At the r2SCAN+rVV10 level, PdGe₄ (P4/nbm, #125) shows a plasma frequency ωp of 6.08 eV, an rms band velocity at the Fermi level of 8.54 ×10⁵ m/s, an interconnect figure of merit ρλ of 12.1 ×10⁻¹⁶ Ω m², a lowest plasma frequency ωp of 5.82 eV, a maximum Drude plasma frequency of 6.21 eV and a product of bulk resistivity and mean free path (ρ0λ) along the optimal axis of 11.9 ×10⁻¹⁶ Ω m².

According to r2SCAN, ordered Mg₀.₅Zn₀.₅Ni (P4/mmm, #123) has a plasma frequency ωp of 5.03 eV, an rms band velocity at the Fermi level of 6.52 ×10⁵ m/s, an interconnect figure of merit ρλ of 13.4 ×10⁻¹⁶ Ω m², a lowest plasma frequency ωp of 4.39 eV, a maximum Drude plasma frequency of 6.10 eV and a product of bulk resistivity and mean free path (ρ0λ) along the optimal axis of 8.83 ×10⁻¹⁶ Ω m².

At the r2SCAN level, CmFeC₂ (Amm2, #38) shows a plasma frequency ωp of 0.71 eV, an rms band velocity at the Fermi level of 1.63 ×10⁵ m/s, an interconnect figure of merit ρλ of 170 ×10⁻¹⁶ Ω m², a lowest plasma frequency ωp of 0.53 eV, a maximum Drude plasma frequency of 0.84 eV and a product of bulk resistivity and mean free path (ρ0λ) along the optimal axis of 123 ×10⁻¹⁶ Ω m².

At the r2SCAN level, Ba₃Mg₃Ag₈ (Immm, #71) shows a plasma frequency ωp of 3.60 eV, an rms band velocity at the Fermi level of 5.23 ×10⁵ m/s, an interconnect figure of merit ρλ of 21.6 ×10⁻¹⁶ Ω m², a lowest plasma frequency ωp of 3.06 eV, a maximum Drude plasma frequency of 4.39 eV and a product of bulk resistivity and mean free path (ρ0λ) along the optimal axis of 15.3 ×10⁻¹⁶ Ω m².

According to r2SCAN, MnCu₂Au₂ (C2/m, #12) has a plasma frequency ωp of 6.86 eV, an rms band velocity at the Fermi level of 9.39 ×10⁵ m/s, an interconnect figure of merit ρλ of 10.4 ×10⁻¹⁶ Ω m², a lowest plasma frequency ωp of 6.68 eV, a maximum Drude plasma frequency of 7.12 eV and a product of bulk resistivity and mean free path (ρ0λ) along the optimal axis of 9.68 ×10⁻¹⁶ Ω m².

According to r2SCAN, Pt₂CuZn₄ (P2₁/c, #14) has a plasma frequency ωp of 5.94 eV, an rms band velocity at the Fermi level of 8.85 ×10⁵ m/s, an interconnect figure of merit ρλ of 13.2 ×10⁻¹⁶ Ω m², a lowest plasma frequency ωp of 4.58 eV, a maximum Drude plasma frequency of 6.63 eV and a product of bulk resistivity and mean free path (ρ0λ) along the optimal axis of 10.6 ×10⁻¹⁶ Ω m².

At the r2SCAN level, La₂Cu₇Al₃ (P2/m, #10) shows a plasma frequency ωp of 4.36 eV, an rms band velocity at the Fermi level of 5.24 ×10⁵ m/s, an interconnect figure of merit ρλ of 14.3 ×10⁻¹⁶ Ω m², a lowest plasma frequency ωp of 3.86 eV, a maximum Drude plasma frequency of 4.64 eV and a product of bulk resistivity and mean free path (ρ0λ) along the optimal axis of 13.0 ×10⁻¹⁶ Ω m².

At the r2SCAN level, Zr3Mo (Imm2) shows a plasma frequency ωp of 4.42 eV, an rms band velocity at the Fermi level of 4.46 ×10⁵ m/s, an interconnect figure of merit ρλ of 11.7 ×10⁻¹⁶ Ω m², a lowest plasma frequency ωp of 3.46 eV, a maximum Drude plasma frequency of 5.14 eV and a product of bulk resistivity and mean free path (ρ0λ) along the optimal axis of 8.51 ×10⁻¹⁶ Ω m².

According to r2SCAN, Hf₄Ag₃Au (P4mm, #99) has a plasma frequency ωp of 3.72 eV, an rms band velocity at the Fermi level of 4.58 ×10⁵ m/s, an interconnect figure of merit ρλ of 17.9 ×10⁻¹⁶ Ω m², a lowest plasma frequency ωp of 3.09 eV, a maximum Drude plasma frequency of 4.00 eV and a product of bulk resistivity and mean free path (ρ0λ) along the optimal axis of 16.1 ×10⁻¹⁶ Ω m².

According to r2SCAN, Sc3Co2Sn4 (C2/m) has a plasma frequency ωp of 2.09 eV, an rms band velocity at the Fermi level of 2.75 ×10⁵ m/s, an interconnect figure of merit ρλ of 33.8 ×10⁻¹⁶ Ω m², a lowest plasma frequency ωp of 1.88 eV, a maximum Drude plasma frequency of 2.40 eV and a product of bulk resistivity and mean free path (ρ0λ) along the optimal axis of 26.7 ×10⁻¹⁶ Ω m².

According to r2SCAN+U, CaMnRuO₆ (P312, #149) has a plasma frequency ωp of 0.73 eV, an rms band velocity at the Fermi level of 0.70 ×10⁵ m/s, an interconnect figure of merit ρλ of 69.5 ×10⁻¹⁶ Ω m², a lowest plasma frequency ωp of 0.59 eV, a maximum Drude plasma frequency of 0.95 eV and a product of bulk resistivity and mean free path (ρ0λ) along the optimal axis of 43.9 ×10⁻¹⁶ Ω m².

At the r2SCAN level, Ta₄NbGeB₂ (I4/mcm, #140) shows a plasma frequency ωp of 3.48 eV, an rms band velocity at the Fermi level of 4.86 ×10⁵ m/s, an interconnect figure of merit ρλ of 20.5 ×10⁻¹⁶ Ω m², a lowest plasma frequency ωp of 3.34 eV, a maximum Drude plasma frequency of 3.54 eV and a product of bulk resistivity and mean free path (ρ0λ) along the optimal axis of 19.3 ×10⁻¹⁶ Ω m².